{"compound": "AuH3SI3", "space_group": "Pc", "method": "r²SCAN+rVV10", "energy above hull [meV/atom]": 0.0, "cohesive energy [eV/atom]": 2.39, "states at Fermi level [per eV per atom]": 0.07, "unenhanced Sommerfeld coefficient [mJ/(mol K²)]": 1.28, "density [g/cm³]": 5.16, "formation energy with spin-orbit coupling [eV/atom]": -0.098}
{"compound": "OsNa3Br8", "space_group": "C222, no. 21", "method": "r²SCAN+rVV10", "energy above hull [meV/atom]": 86, "cohesive energy [eV/atom]": 2.91, "states at Fermi level [per eV per atom]": 0.40, "unenhanced Sommerfeld coefficient [mJ/(mol K²)]": 11.4, "density [g/cm³]": 4.19, "formation energy with spin-orbit coupling [eV/atom]": -0.922}
{"compound": "Al2GaPd2", "space_group": "P-3m1, no. 164", "method": "r2SCAN meta-GGA", "energy above hull [meV/atom]": 33, "cohesive energy [eV/atom]": 4.35, "states at Fermi level [per eV per atom]": 0.22, "unenhanced Sommerfeld coefficient [mJ/(mol K²)]": 2.60, "density [g/cm³]": 6.99}
{"compound": "Au3PdCa4", "space_group": "I4/mmm, no. 139", "method": "r2SCAN meta-GGA", "energy above hull [meV/atom]": 37, "cohesive energy [eV/atom]": 3.62, "states at Fermi level [per eV per atom]": 0.60, "unenhanced Sommerfeld coefficient [mJ/(mol K²)]": 11.36, "density [g/cm³]": 7.74, "formation energy with spin-orbit coupling [eV/atom]": -0.784}
{"compound": "AlAuHg2Se4", "space_group": "I-42m, no. 121", "method": "r²SCAN+rVV10", "energy above hull [meV/atom]": 81, "cohesive energy [eV/atom]": 2.86, "states at Fermi level [per eV per atom]": 0.005, "unenhanced Sommerfeld coefficient [mJ/(mol K²)]": 0.088, "density [g/cm³]": 7.40, "formation energy with spin-orbit coupling [eV/atom]": -0.380}
{"compound": "Ni3Nb2Si", "space_group": "P63/mmc, no. 194", "method": "r2SCAN meta-GGA", "energy above hull [meV/atom]": 9, "cohesive energy [eV/atom]": 5.75, "states at Fermi level [per eV per atom]": 0.59, "unenhanced Sommerfeld coefficient [mJ/(mol K²)]": 8.34, "density [g/cm³]": 8.35}
{"compound": "In2Sn7", "space_group": "P-31m", "method": "r2SCAN meta-GGA", "energy above hull [meV/atom]": 184, "cohesive energy [eV/atom]": 2.89, "states at Fermi level [per eV per atom]": 0.48, "unenhanced Sommerfeld coefficient [mJ/(mol K²)]": 10.17, "density [g/cm³]": 7.20, "formation energy with spin-orbit coupling [eV/atom]": 0.189}
{"compound": "LaYPdAg", "space_group": "Amm2", "method": "r2SCAN meta-GGA", "energy above hull [meV/atom]": 44, "cohesive energy [eV/atom]": 4.31, "states at Fermi level [per eV per atom]": 0.68, "unenhanced Sommerfeld coefficient [mJ/(mol K²)]": 6.44, "density [g/cm³]": 7.25}
{"compound": "Hf2ZrCu4Si4", "space_group": "Immm", "method": "r2SCAN meta-GGA", "energy above hull [meV/atom]": 4, "cohesive energy [eV/atom]": 5.36, "states at Fermi level [per eV per atom]": 0.40, "unenhanced Sommerfeld coefficient [mJ/(mol K²)]": 10.3, "density [g/cm³]": 8.41, "formation energy with spin-orbit coupling [eV/atom]": -0.571}
{"compound": "Bi3Ca7O2", "space_group": "Cmmm, no. 65", "method": "r²SCAN+rVV10", "energy above hull [meV/atom]": 114, "cohesive energy [eV/atom]": 4.10, "states at Fermi level [per eV per atom]": 0.32, "unenhanced Sommerfeld coefficient [mJ/(mol K²)]": 9.0, "density [g/cm³]": 5.30, "formation energy with spin-orbit coupling [eV/atom]": -1.675}
{"compound": "Pt4PdTi", "space_group": "Cmmm, no. 65", "method": "r2SCAN meta-GGA", "energy above hull [meV/atom]": 26, "cohesive energy [eV/atom]": 5.88, "states at Fermi level [per eV per atom]": 0.69, "unenhanced Sommerfeld coefficient [mJ/(mol K²)]": 9.78, "density [g/cm³]": 17.17, "formation energy with spin-orbit coupling [eV/atom]": -0.612}
{"compound": "Be8CoTi3", "space_group": "R3m, no. 160", "method": "r2SCAN meta-GGA", "energy above hull [meV/atom]": 0.0, "cohesive energy [eV/atom]": 4.36, "states at Fermi level [per eV per atom]": 0.06, "unenhanced Sommerfeld coefficient [mJ/(mol K²)]": 1.8, "density [g/cm³]": 3.72}
{"compound": "CaNi2Cu10", "space_group": "Fmmm", "method": "r2SCAN meta-GGA", "energy above hull [meV/atom]": 26, "cohesive energy [eV/atom]": 3.90, "states at Fermi level [per eV per atom]": 0.39, "unenhanced Sommerfeld coefficient [mJ/(mol K²)]": 11.8, "density [g/cm³]": 7.96}
{"compound": "Zn3AgY6", "space_group": "P21/m, no. 11", "method": "r2SCAN meta-GGA", "energy above hull [meV/atom]": 65, "cohesive energy [eV/atom]": 3.44, "states at Fermi level [per eV per atom]": 0.78, "unenhanced Sommerfeld coefficient [mJ/(mol K²)]": 18.5, "density [g/cm³]": 5.53}
{"compound": "V10Ge6B", "space_group": "P-31m", "method": "r2SCAN meta-GGA", "energy above hull [meV/atom]": 0.0, "cohesive energy [eV/atom]": 4.96, "states at Fermi level [per eV per atom]": 0.63, "unenhanced Sommerfeld coefficient [mJ/(mol K²)]": 25.2, "density [g/cm³]": 7.09}
{"compound": "Pd7GeAs2", "space_group": "I4/mmm, no. 139", "method": "r2SCAN meta-GGA", "energy above hull [meV/atom]": 63, "cohesive energy [eV/atom]": 4.19, "states at Fermi level [per eV per atom]": 0.33, "unenhanced Sommerfeld coefficient [mJ/(mol K²)]": 7.8, "density [g/cm³]": 10.07}
{"compound": "BiBa2SbTe5", "space_group": "Cmc21, no. 36", "method": "r²SCAN+rVV10", "energy above hull [meV/atom]": 54, "cohesive energy [eV/atom]": 3.48, "states at Fermi level [per eV per atom]": 0.08, "unenhanced Sommerfeld coefficient [mJ/(mol K²)]": 1.62, "density [g/cm³]": 6.13, "formation energy with spin-orbit coupling [eV/atom]": -0.976}
{"compound": "Ti2CF2 MXene", "method": "r²SCAN+rVV10", "energy above hull [meV/atom]": 0.0, "cohesive energy [eV/atom]": 6.30, "states at Fermi level [per eV per atom]": 0.39, "unenhanced Sommerfeld coefficient [mJ/(mol K²)]": 4.65, "density [g/cm³]": 4.36}
{"compound": "Ni19Er3B10", "space_group": "C2/m, no. 12", "method": "r2SCAN meta-GGA", "energy above hull [meV/atom]": 0.0, "states at Fermi level [per eV per atom]": 0.51, "unenhanced Sommerfeld coefficient [mJ/(mol K²)]": 38.4, "density [g/cm³]": 8.93}
{"compound": "Pt5MnMg4", "space_group": "P4/mmm, no. 123", "method": "r2SCAN meta-GGA", "energy above hull [meV/atom]": 10, "cohesive energy [eV/atom]": 4.72, "states at Fermi level [per eV per atom]": 0.22, "unenhanced Sommerfeld coefficient [mJ/(mol K²)]": 5.1, "density [g/cm³]": 12.21, "formation energy with spin-orbit coupling [eV/atom]": -0.835}
{"compound": "BaCe4S8", "space_group": "C2/m", "method": "r²SCAN+rVV10", "energy above hull [meV/atom]": 141, "cohesive energy [eV/atom]": 5.56, "states at Fermi level [per eV per atom]": 1.58, "unenhanced Sommerfeld coefficient [mJ/(mol K²)]": 48.4, "density [g/cm³]": 3.69}
{"compound": "AlY2", "space_group": "P63/mmc, no. 194", "method": "r2SCAN meta-GGA", "energy above hull [meV/atom]": 14, "cohesive energy [eV/atom]": 4.27, "states at Fermi level [per eV per atom]": 1.05, "unenhanced Sommerfeld coefficient [mJ/(mol K²)]": 7.44, "density [g/cm³]": 4.25, "observed": "AlY2 (Pnma): density 4.344 g/cm³ (X-ray density)"}
{"compound": "SrPd4B", "space_group": "P6/mmm", "method": "r2SCAN meta-GGA", "energy above hull [meV/atom]": 7, "cohesive energy [eV/atom]": 4.61, "states at Fermi level [per eV per atom]": 0.30, "unenhanced Sommerfeld coefficient [mJ/(mol K²)]": 4.20, "density [g/cm³]": 8.71}
{"compound": "Y3Pd2", "space_group": "P4/mbm", "method": "r2SCAN meta-GGA", "energy above hull [meV/atom]": 23, "cohesive energy [eV/atom]": 4.83, "states at Fermi level [per eV per atom]": 0.68, "unenhanced Sommerfeld coefficient [mJ/(mol K²)]": 8.00, "density [g/cm³]": 6.61}